Calculated properties

* Zr5Si3 (I4/mcm): r2SCAN unit-cell volume 607.7 Å³, number of formula units Z 4, volume per atom 18.99 Å³
* HfMnSi (hafnium manganese silicide) (Pnma, no. 62): r2SCAN unit-cell volume (Z = 4) 187.6 Å³
* ordered In0.5Ga0.5As0.5Sb0.5 (R3m, no. 160): PBEsol unit-cell volume (hexagonal axes, 12 atoms) 340.3 Å³, volume per atom 28.36 Å³
* Be3Ga7AlI16 (beryllium gallium aluminum iodide) (P1, no. 1): r²SCAN+rVV10 unit-cell volume 964.7 Å³, number of formula units Z 1
* hexagonal tantalum heminitride (P-31m, no. 162): r2SCAN unit-cell volume 119.5 Å³, number of formula units Z 3, volume per atom 13.28 Å³
* CrPt intermetallic (P4/mmm, no. 123): PBEsol unit-cell volume 26.83 Å³, number of formula units Z 1
* SrTiN2O8 (C2/c): SevenNet-0+D3(BJ) (machine-learned potential) unit-cell volume 550.2 Å³, number of formula units Z 4
* Zr3Pd4Si4 (zirconium palladium silicide) (Immm, no. 71): HSE06 unit-cell volume 352.5 Å³, number of atoms in the cell 22, volume per atom 16.02 Å³
* PdPt2Si4 (palladium platinum silicide) (R-3m, no. 166): PBEsol unit-cell volume (hexagonal axes) 331.1 Å³, number of atoms in the cell 21, volume per atom 15.77 Å³
* AlGaF6 (aluminum gallium fluoride) (R-3, no. 148): HSE06 unit-cell volume (hexagonal axes) 281.6 Å³, number of formula units Z 3, volume per atom 11.73 Å³
* Y3NiAl4 intermetallic (Im-3m, no. 229): LDA unit-cell volume (16 atoms) 318.6 Å³
* Ca6Pt5Ag intermetallic (Cmmm, no. 65): PBEsol unit-cell volume 498.0 Å³, number of atoms in the cell 24
* HfSTe (P-6m2, no. 187): rVV10 unit-cell volume (Z = 2) 158.3 Å³, volume per atom 26.38 Å³
* AsSbCl3I3 (P3): PBE+D3(BJ) unit-cell volume 276.5 Å³, number of formula units Z 1
* Y2Rh3Al intermetallic (R-3m, no. 166): PBEsol unit-cell volume (hexagonal axes) 312.6 Å³, number of atoms in the cell 18
* CuGa4MnSe8 (copper gallium manganese selenide) (R3m, no. 160): PBEsol unit-cell volume (hexagonal axes) 880.4 Å³, number of atoms in the cell 42, volume per atom 20.96 Å³
* ordered AgTe0.5S1.5 (Cmc2_1, no. 36): r²SCAN+rVV10 unit-cell volume 603.1 Å³, number of atoms in the cell 24
* Ti3Mo5 intermetallic (Im-3m, no. 229): r2SCAN unit-cell volume 250.3 Å³, number of formula units Z 2, volume per atom 15.64 Å³
* Ni3Ga (I4/mmm): PBEsol unit-cell volume (Z = 2) 88.53 Å³
* Ruddlesden-Popper Ba2ZrO4 (I4/mmm): r2SCAN unit-cell volume (Z = 2) 237.3 Å³
* IrGeP (Pmn2_1, no. 31): PET-OMAD-S (machine-learned potential) unit-cell volume (Z = 2) 93.89 Å³
* La2Pd3P4 (lanthanum palladium phosphide) (P-4m2, no. 115): r2SCAN unit-cell volume (Z = 1) 170.7 Å³
* magnesium dimolybdate (P2_1/c, no. 14): HSE06 unit-cell volume 650.0 Å³, number of formula units Z 4
* Au2Cu2SnBi intermetallic (Cmcm, no. 63): PBEsol unit-cell volume (Z = 4) 449.0 Å³
* In7AlP8 (Amm2): r²SCAN+D3(BJ) unit-cell volume 790.1 Å³, number of atoms in the cell 32, volume per atom 24.69 Å³
* CaReO3 (calcium rhenium oxide) (Pnma, no. 62): HSE06 unit-cell volume (Z = 4) 233.8 Å³, volume per atom 11.69 Å³
* La3Y2LuSb3Bi3 (Cm, no. 8): r2SCAN unit-cell volume (24 atoms) 792.9 Å³
* ThNi2B2 (thorium nickel boride) (I4/mmm, no. 139): r2SCAN unit-cell volume (10 atoms) 128.5 Å³, volume per atom 12.85 Å³
* ordered K0.5Li0.5ZnAs (P-6m2, no. 187): r2SCAN unit-cell volume (6 atoms) 138.1 Å³, volume per atom 23.02 Å³
* Pb2HgSeTe2 (Imm2, no. 44): r2SCAN unit-cell volume (12 atoms) 371.3 Å³
* In2Sn2IBr5 (Cm, no. 8): r²SCAN+SOC unit-cell volume 748.4 Å³, number of formula units Z 2
* Rb7V2I5Br6 (C2/m, no. 12): r²SCAN+U unit-cell volume (40 atoms) 1670 Å³, volume per atom 41.74 Å³